DFT-HSE06 predicts that InB₅P₆ [R3] has a mean atomic volume of 13.5 A^3/atom.
PET-OMAD-S (machine-learned potential) gives RuCo2Al3 [P4/mmm] (remark: without LO-TO splitting) a top zone-centre optical mode of 401 cm-1.
r2SCAN + SOC gives electrons in CsAlF₄·2H₂O [C2/c] a Seebeck coefficient (1e+18 cm⁻³ doping, 600 K) of -496 uV/K, a Seebeck coefficient (1e+19 cm⁻³ doping, 600 K) of -300 uV/K and a Seebeck coefficient (1e+20 cm⁻³ doping, 600 K) of -125 uV/K.
DFT-r2SCAN predicts that Zr4Co3Rh [Pm] has a principal component of the electric field gradient at the rhodium site of -5.90 ×10²¹ V/m² and a Rh quadrupolar asymmetry parameter ηQ of 0.93.
DFT-HSE06 predicts that interstitial vanadium diffusion in θ-alumina (+3 charge state, unpaired electrons: 2) has a migration barrier Em in the [0 1 0] direction of 0.74 eV.
DFT-r2SCAN predicts that the S_O defect in non-crystalline HfSiO₄ (site average, Fermi energy at the valence band edge, μ from orthorhombic solid S₈ and O₂ molecules) (remark: the same calculation in HSE06 failed its lab check; a learned potential made the glass) has a ΔHf of the defect, charge state +2 of 1.71 eV, a ΔHf of the defect, charge state +1 of 3.18 eV, a ΔHf of the defect, charge state 0 of 3.76 eV and a ΔHf of the defect, charge state -1 of 8.43 eV.
rev-vdW-DF2 gives hexagonal niobium diboride (biaxially strained by -1.6% in the (101̄0) plane) a D(E) averaged from about 0.2 eV below to about 0.2 eV above EF of 0.334 states/eV per atom, a mean Fermi velocity ⟨vF⟩ of 8.373 10⁵ m/s, a strain energy per atom of 9.403 meV atom⁻¹ and a direction-averaged in-plane stress σip (positive for tension) of -10.40 GPa.
r2SCAN+rVV10 with HSE06 band edges predicts that monoclinic InGa₃N₄ (010) [wurtzite (11-20)] with a cubic BeSe (110) overlayer has a valence-band offset (film minus the substrate) of 0.09 eV and a conduction-band offset (film minus the substrate) of 1.24 eV.
DFT-r2SCAN gives antiperovskite tetramanganese nitride an average phonon frequency of the Mn atoms of 190 cm-1 and an average phonon frequency of the N atoms of 544 cm-1.
r2SCAN with HSE06 band edges gives the Li_Hg defect in copper mercury gallium sulfide (CuHg₂GaS₄) [I4̄] (Wyckoff position 2c at (0, 0.5, 0.25)) a (0/-) CTL above the VBM of 0.02 eV and a (0/-) CTL below the CBM of 0.95 eV.
DFT-r2SCAN gives CdHg4Te5 [I-4] a GH of 13.74 GPa, a Young's modulus (Voigt–Reuss–Hill average) of 37.00 GPa, a second-order elastic constant C11 of 54.99 GPa, a second-order elastic constant C12 of 30.51 GPa, a second-order elastic constant C13 of 34.88 GPa and a second-order elastic constant C33 of 50.59 GPa. Experiment gives Hg0.8Cd0.2Te (alloy, F-43m) a Young's modulus of 48.1 GPa (single crystal, (111) face, Bridgman-grown).
DFT-r2SCAN gives intermetallic Yb₂Pt₂Pb [P4/mbm] a CIE 1976 lightness of 79, a colour parameter a* of 2, a CIELAB yellow-blue coordinate b* of -1 and a C* of 2.